r2SCAN gives monoclinic InAu₅Ag₃ (space group C2/m, #12) a net moment of 0.00 μB/formula unit.
HSEsol predicts that tetragonal Ga₁₆Cu₁₅KTe₃₂ (space group P-4, #81) has a net moment of 0.00 μB/formula unit.
r2SCAN predicts that orthorhombic Fe₂Ba₃O₆ (space group Imm2, #44) has a net moment of 0.00 μB/formula unit.
PBE+U predicts that cubic In₁₂PdEu₄ (space group Im-3m, #229) has a net moment of 0.00 μB/formula unit.
r2SCAN predicts that orthorhombic VTaMo₂Se₈ (space group Pmm2, #25) (remark: another spin order may be lower) has a net moment of 0.86 μB/formula unit.
r2SCAN+rVV10 predicts that tetragonal HfGeTe (space group P4/nmm, #129) has a net moment of 0.00 μB/formula unit.
r2SCAN predicts that Sc4Si (space group P-421c) has a net moment of 2.0 μB/formula unit.
r2SCAN predicts that hexagonal AlFe₃Nb₂ (space group P6₃/mmc, #194) has a net moment of 0.00 μB/formula unit.
r2SCAN predicts that orthorhombic RuNb₂B₂ (space group Immm, #71) has a net moment of 0.23 μB/formula unit.
r2SCAN+rVV10 gives NaLiBe2As2 (space group P4/nmm) a net moment of 0.00 μB/formula unit.
r2SCAN gives LiRh2Al (space group Fm-3m) a net moment of 0.00 μB/formula unit.
HSE06 predicts that MnPd2Pt9 (space group P4/mmm) (remark: doubtful) has a net moment of 9.77 μB/formula unit.
PBE predicts that tetragonal Ga₂ZnIr (space group P4₂/mnm, #136) has a net moment of 0.00 μB/formula unit.
r2SCAN+rVV10 predicts that trigonal Zn₂TeSe (space group P3m1, #156) has a net moment of 0.00 μB/formula unit.
PBE predicts that orthorhombic MoTi (space group Cmmm, #65) has a net moment of 0.00 μB/formula unit.
r2SCAN predicts that tetragonal NbZr₄N₅ (space group I4/m, #87) has a net moment of 0.00 μB/formula unit.